Calculated properties

At the Meep, on r²SCAN+rVV10 with the gap of HSE06 level, ordered CdTe0.75S0.25 (Pmn2_1, #31) shows a wire-grid extinction ratio at 248 nm of 39.6 dB and a wire-grid transmittance at 248 nm of 43 %.